First-principles data

| Compound | Symmetry | Theory | Result |
|---|---|---|---|
| orthorhombic MnPdAs$_{2}$ | #31 | r²SCAN | unit cell volume (Z = 2) 138.6 Å³ |
| cubic PtGaGe | #216 | GGA-PBEsol | conventional cell volume (Z = 4) 211.2 Å³ |
| triclinic NaSi$_{2}$O$_{4}$(OH) | #1 | r²SCAN | conventional cell volume (Z = 1) 118.0 Å³ |
| Ba2PbS3 | P-3m1 | HSE | unit-cell volume 184.1 Å³; number of formula units Z 1 |